Compound  Space group  Case  Method  Remark  ρ_ab (phonon-limited, 300 K) [micro-ohm cm]  Phonon-limited electrical resistivity ρ_c at 300 K [micro-ohm cm]  EPC constant λ  Electronic mean free path ℓ at 300 K [nm]
CaLuTeSe  R3m  -  DFT-r2SCAN  -  32.83  52.40  0.432  5.678
Ta2NiAl3  P63/mmc  under an applied pressure of 20 GPa  DFT-r2SCAN  -  22.87  6.336  0.119  18.65
NbCu2Al  P63/mmc  -  DFT-r2SCAN  doubtful  45.50  21.14  0.139  11.62
HfZr3Ge2N2  P3m1  -  DFT-r2SCAN  -  18.95  47.78  0.640  5.031